Formula  Symmetry  Method  Result
LiSr₂US₅  Cmc2₁  DFT-r2SCAN  absolute value of the spin moment μ_S at the U site (SOC included) 1.06 μ_B
La2MnAu3Ge4  P-4m2  DFT-r2SCAN  absolute value of the spin moment μ_S at the Mn site (SOC included) 3.97 μ_B; total spin moment (SOC included) 4.23 μB per formula unit